{"formula": "Al2PAs", "sg": "P-4m2", "case": "+3% biaxial strain in the (001) plane", "xc": "PBE", "calculated minimum direct energy gap [eV]": 1.186}
{"formula": "1T-PtSe2", "sg": "P-3m1, #164", "case": "sheet, 2L", "xc": "PBE+D3(BJ)", "cleavage energy [J m⁻²]": 0.72}
{"formula": "intermetallic MnBe", "sg": "P6_3mc, #186", "xc": "r²SCAN", "largest local moment [μ_B]": 3.30, "magnetic polarization J [T]": 0.55, "modulus of the electron spin polarization P(EF) [%]": 81, "energy by which FM order is favored over the best competing order [meV per magnetic atom]": -68.5}
{"formula": "CaTaN2", "sg": "Fd-3m", "xc": "r²SCAN, for the best-conducting or the mean polarisation", "lowest plasmon energy ħω_p (highest-conductivity or averaged polarization) [eV]": 2.16}